Crystal & Space group & Method & Result \\
\hline
MnTeSe4 & P2/m & r2SCAN+rVV10 & computed band gap energy Eg of the free-standing monolayer 0.00 eV \\
CeS3 & Cmcm & DFT-HSE06 & computed band gap energy Eg of the free-standing monolayer 1.70 eV \\
CuAuBi & P-3m1 & r2SCAN+rVV10 & computed band gap energy Eg of the free-standing monolayer 0.00 eV \\
Mg4ZnO4(OH)2 & P-3m1 & DFT-HSE06 & computed band gap energy Eg of the free-standing monolayer 3.55 eV \\
NiP2Se6 & C2 & DFT-HSE06 & computed band gap energy Eg of the free-standing monolayer 0.99 eV \\
Hg2MoO4 (mercurous molybdate) & P2_1/c & DFT-HSE06 & computed band gap energy Eg of the free-standing monolayer 3.90 eV \\
PdPtTe4 & P2/m & DFT-HSE06 & computed band gap energy Eg of the free-standing monolayer 0.47 eV \\
Cu(NO3)2 & P-1 & DFT-HSE06 & computed band gap energy Eg of the free-standing monolayer 3.46 eV \\
CuGa2(SeO3)4 & P2_1/c & DFT-HSE06 & computed band gap energy Eg of the free-standing monolayer 4.22 eV \\
Ti2VCl6 & C2/m & DFT-HSE06 & computed band gap energy Eg of the free-standing monolayer 2.71 eV \\
AuAlTe2 & Cc & r2SCAN+rVV10 & computed band gap energy Eg of the free-standing monolayer 2.02 eV; computed single-layer band gap including spin-orbit interaction 1.90 eV \\
Cr3VTe8 & P-1 & r2SCAN+rVV10 & computed band gap energy Eg of the free-standing monolayer 0.00 eV \\
Yb(NO3)3 & P2_1/c & DFT-HSE06 & computed band gap energy Eg of the free-standing monolayer 4.11 eV \\
NiFeSe2 & P-4m2 & r2SCAN+rVV10 & computed band gap energy Eg of the free-standing monolayer 0.00 eV \\